CuZn2WO6 in P21/c by DFT-r2SCAN -> electron effective mass m* 4.20 m0
triclinic C₁₂H₁₂ClCuN₄O₄S₄ in P1̄ by r2SCAN+rVV10 -> electron effective mass m* 12.00 m0
LaMgAuTe3 in P21/m by r2SCAN+rVV10 -> electron effective mass m* 0.25 m0
triclinic AgBrF₃ in P1 by r2SCAN+rVV10 -> electron effective mass m* 2.30 m0
monoclinic PtGeS₄ in C2/m by r2SCAN+rVV10 -> electron effective mass m* 0.64 m0
Ga2Se3 in P6122 by r2SCAN+rVV10 -> electron effective mass m* 0.18 m0
trigonal Ag₂GaCrO₄ in P3̄m1 by r2SCAN+U -> electron effective mass m* 0.56 m0
monoclinic ordered Ba₀.₂Sr₀.₆Ca₀.₂Te in Cm by DFT-r2SCAN (remark: doubtful) -> electron effective mass m* 0.37 m0
tetragonal ordered Hf₀.₅Zr₀.₂₅Ti₀.₂₅O₂ in P4̄2m by DFT-r2SCAN (remark: doubtful) -> electron effective mass m* 2.03 m0
orthorhombic CaHF in Pmmn by TASK (remark: doubtful) -> electron effective mass m* 1.67 m0
cubic Sr₂ScAuO₆ in Fm3̄m, at 3 GPa by DFT (LDA) (remark: doubtful) -> electron effective mass m* 0.52 m0
monoclinic ordered InSe₀.₅S₀.₅ in Cm by r2SCAN+D3(BJ) -> electron effective mass m* 0.29 m0
rhombohedral Cs₃MoO₃Cl₃ in R3 by AM05 (remark: doubtful) -> electron effective mass m* 4.81 m0
AuAlS2 in C2/c by DFT-r2SCAN -> electron effective mass m* 0.29 m0
trigonal KTlZrF₆ in P3̄1c by DFT-r2SCAN -> electron effective mass m* 0.97 m0
monoclinic LiCeO₂ in P2₁/c by r2SCAN+U -> electron effective mass m* 3.10 m0